r2SCAN meta-GGA gives Cu2La2O5 in P-1 a C44 of 56.8 GPa, a C55 of 62.7 GPa, a C66 of 54.9 GPa, a C14 of 0.9 GPa, a C15 of 10.6 GPa and a C16 of -2.2 GPa.
r2SCAN meta-GGA predicts that Zn2MoTi3 in Cmmm has a C11 of 227 GPa, a C12 of 72.1 GPa, a C13 of 108 GPa, a C22 of 239 GPa, a C23 of 106 GPa and a C33 of 179 GPa.
r2SCAN meta-GGA predicts that Hf5Si4 in P4_12_12 has a C11 of 287 GPa, a C12 of 90.3 GPa, a C13 of 88.0 GPa, a C33 of 273 GPa, a C44 of 87.2 GPa and a C66 of 109 GPa.
r2SCAN meta-GGA predicts that InPt6Ti in P4/mmm has a C11 of 324 GPa, a C12 of 194 GPa, a C13 of 188 GPa, a C33 of 316 GPa, a C44 of 98.0 GPa and a C66 of 115 GPa.
r2SCAN meta-GGA predicts that Al11PdSr in C2/m has a C11 of 150 GPa, a C12 of 52.0 GPa, a C13 of 58.9 GPa, a C22 of 148 GPa, a C23 of 61.8 GPa and a C33 of 98.0 GPa.
r2SCAN+rVV10 predicts that C18H20Cl6N2Si2 in P-1 has a C24 of 0.3 GPa, a C25 of 0.6 GPa, a C26 of 1.2 GPa, a C34 of -2.9 GPa, a C35 of 2.6 GPa and a C36 of -3.3 GPa.
r2SCAN+rVV10 gives La3Sb2Se in Immm a C11 of 107 GPa, a C12 of 16.9 GPa, a C13 of 62.6 GPa, a C22 of 155 GPa, a C23 of 16.1 GPa and a C33 of 107 GPa.
r2SCAN meta-GGA predicts that MgScY in I4mm has a C11 of 75.9 GPa, a C12 of 23.5 GPa, a C13 of 42.1 GPa, a C33 of 51.6 GPa, a C44 of 49.7 GPa and a C66 of 28.2 GPa.
r2SCAN meta-GGA predicts that Zr3HfSr4O12 in P-1 has a C11 of 273 GPa, a C12 of 114 GPa, a C13 of 102 GPa, a C22 of 276 GPa, a C23 of 90.4 GPa and a C33 of 292 GPa.
r2SCAN+U+rVV10 gives NiS2O8 in C2/m a C11 of 18.6 GPa, a C12 of 14.6 GPa, a C13 of 4.8 GPa, a C22 of 18.5 GPa, a C23 of 7.3 GPa and a C33 of 99.1 GPa.
r2SCAN meta-GGA gives ZrScY2N4 in P2/m a C11 of 396 GPa, a C12 of 101 GPa, a C13 of 105 GPa, a C22 of 397 GPa, a C23 of 105 GPa and a C33 of 410 GPa.
r2SCAN meta-GGA predicts that Sc2Hf3TiN6 in C2/m has a C46 of -5.7 GPa.
r2SCAN+rVV10 gives CdMgTeSe in Cc a C46 of 0.0 GPa.
r2SCAN meta-GGA gives Pd5PtAl6 in Immm a C44 of 92.0 GPa, a C55 of 30.5 GPa and a C66 of 91.9 GPa.
r2SCAN meta-GGA predicts that spinel Cr2CdS4 has a C11 of 119 GPa, a C12 of 74.4 GPa and a C44 of 46.0 GPa.
r2SCAN+rVV10 predicts that C20H12N2O2 in P-1 has a C11 of 17.3 GPa, a C12 of 11.5 GPa, a C13 of 9.5 GPa, a C22 of 54.6 GPa, a C23 of 2.0 GPa and a C33 of 30.8 GPa.